Compound; Space group; Case; Method; Remark; Result
2H-WS2; P63/mmc; W on S's site; r2SCAN+rVV10 with HSE06 band edges; -; "number of unpaired electrons per defect of charge +1 1; number of unpaired electrons per defect of charge 0 2"
AuInS; P21/c; sulfur antisite on the indium site; r2SCAN with HSE06 band edges; -; "number of unpaired electrons per defect of charge +1 0.00; number of unpaired electrons per defect of charge 0 1; number of unpaired electrons per defect of charge -1 0.00"
CaGe2O5; Pbam; Li on Ca's site; r2SCAN with HSE06 band edges; further charges may be stable; "number of unpaired electrons per defect of charge 0 1; number of unpaired electrons per defect of charge -1 0.00"
As4FeSi4; P1; germanium dopant on an arsenic site, Wyck. 1a, frac. coords. 0.33 0.23 0.77; r2SCAN with HSE06 band edges; further charges may be stable; "number of unpaired electrons per defect of charge 0 1; number of unpaired electrons per defect of charge -1 0.00"
In2Li2Se6Si; Cc; indium vacancy defect, Wyck. 4a, frac. coords. 0.34 0.07 0.01; r2SCAN+rVV10 with HSE06 band edges; further charges may be stable; "number of unpaired electrons per defect of charge +2 1; number of unpaired electrons per defect of charge +1 0.00; number of unpaired electrons per defect of charge -1 0.00; number of unpaired electrons per defect of charge -3 0.00"
KC3O4N3; C2/m; Cl on O's site, site 8j at 0.19 0.25 0.69; r2SCAN with HSE06 band edges; further charges may be stable; "number of unpaired electrons per defect of charge +1 0.00; number of unpaired electrons per defect of charge 0 1; number of unpaired electrons per defect of charge -1 0.00"
Li4TaNb3O12; R3; Ti on Ta's site; r2SCAN with HSE06 band edges; -; "number of unpaired electrons per defect of charge +3 0.00; number of unpaired electrons per defect of charge +2 1; number of unpaired electrons per defect of charge -1 0.00"
C16H13ClO2S; P-1; H vacancy, site 2i at 0.31 0.93 0.08; r2SCAN+rVV10 with HSE06 band edges; further charges may be stable; "number of unpaired electrons per defect of charge 0 1; number of unpaired electrons per defect of charge -1 0.00"